Simulation summary

nitrogen occupying germanium or silicon sites at the interface of silicon grown on (001)-oriented Si$_{0.75}$Ge$_{0.25}$, 1.66×10¹⁴ cm⁻²; HSE06 (remark: another sort of site lies lower; the alloy is an ordered stand-in; a nearly equal site gives another shift); E(Ge site, bulk Si$_{0.75}$Ge$_{0.25}$) − E(main interface site) 0.02 eV; E$_{rel}$ (replacing Si, Si$_{0.75}$Ge$_{0.25}$ atomic layer 3, ref. main interface site) 0.03 eV; energy at the Si site in the second atomic layer of Si$_{0.75}$Ge$_{0.25}$ relative to the main interface site 0.00 eV; energy of an interstitial at the interface relative to the main interface site -0.46 eV; energy change on moving the impurity from the main interface site to a substitutional site in the silicon interior 0.12 eV
Sn-doped ScSi(010)/Si(001) interface (Sn on Si site), 1.69×10¹⁴ cm⁻²; r2SCAN (remark: an idealized interface; this method failed its lab check); energy change on moving the impurity from the main interface site to a substitutional site in the silicon interior 0.04 eV; energy change on moving the dopant from the main interface site to the Si lattice site in the seventh atomic layer on the Si side 0.04 eV; energy difference ΔE (substitutional site in the 3rd Si atomic plane minus main interfacial site) 0.04 eV; relative energy (Si site in the 2nd Si atomic layer vs. main interface site) 0.05 eV; ΔE vs. main interface site (Si site, atomic layer 1 of Si) 0.00 eV; E$_{rel}$ (replacing Si, ScSi atomic layer 3, ref. main interface site) 0.17 eV
H interstitial at the C54-TiSi$_2$(010)/Si(001) interface, 1.35×10¹⁴ cm⁻²; r2SCAN (remark: the contact is strongly strained; an idealized interface; this method failed its lab check); interstitial energy in the silicon interior with respect to the main interface site 1.66 eV; energy of an interstitial at the interface relative to the main interface site 0.00 eV; substitutional impurity energy on the Si site in the second atomic layer of C54-TiSi$_2$, relative to the main interface site 0.16 eV; energy of the impurity on an interstitial site within the C54-phase TiSi$_2$ interior, measured from the main interface site 0.39 eV
P in place of Ge at the interface of PdGe(001) on Ge(111), 1.2×10¹⁴ per cm²; HSE06 (remark: an idealized interface; the same calculation in r2SCAN failed its lab check); energy change on moving the impurity from the main interface site to a substitutional site in the germanium interior 1.15 eV; energy difference ΔE (substitutional site in the 3rd Ge atomic plane minus main interfacial site) 0.66 eV; relative energy when substituting for Ge in the first PdGe atomic layer (main interface site = 0) 0.00 eV; E(Ge site, bulk PdGe) − E(main interface site) 0.80 eV
C incorporated on Ge or Si sites at the boundary between the Si$_{0.5}$Ge$_{0.5}$ layer and the underlying Si(001), 1.69×10¹⁴ cm⁻²; r2SCAN (remark: the alloy is an ordered stand-in); energy change on moving the impurity from the main interface site to a substitutional site in the silicon interior 0.05 eV; energy at the substitutional site in the sixth Si atomic layer relative to the main interface site 0.04 eV; energy difference ΔE (substitutional site in the 3rd Si atomic plane minus main interfacial site) 0.00 eV; relative energy (Si site in the 2nd Si atomic layer vs. main interface site) 0.00 eV; ΔE vs. main interface site (Si site, atomic layer 1 of Si) 0.12 eV; relative energy when substituting for Si in the first Si$_{0.5}$Ge$_{0.5}$ atomic layer (main interface site = 0) 0.08 eV
Sn impurity on the Si site at the interface between C54-phase TiSi$_2$(111) and Si(001), 1.12×10¹⁴ cm⁻²; HSE06 (remark: an idealized interface; the same calculation in r2SCAN failed its lab check); energy change on moving the impurity from the main interface site to a substitutional site in the silicon interior 0.48 eV; energy difference ΔE (substitutional site in the 3rd Si atomic plane minus main interfacial site) 0.26 eV; relative energy (Si site in the 2nd Si atomic layer vs. main interface site) 0.00 eV; relative substitution energy, Si site, C54-TiSi$_2$ bulk, vs. main interface site 1.30 eV
Fe interstitial at the graded Si(001)/SiO$_2$ interface, 1.69×10¹⁴ cm⁻²; r2SCAN (remark: energies inside the insulator are largely the cost of charging the slab; an idealized interface; this method failed its lab check); interstitial energy in the silicon interior with respect to the main interface site -0.08 eV; energy of an interstitial at the interface relative to the main interface site 0.00 eV; E(O site, bulk SiO$_2$) − E(main interface site) 2.44 eV; ΔE (interstitial in SiO$_2$ interior minus main interface site) 2.87 eV